| Compound | Space group | System | Theory | ΔE_hydrolysis (to CH4) [eV per H₂O] |
|---|---|---|---|---|
| monoclinic Ca2YC6 | C2/m | anion: C | r2SCAN | -3.57 |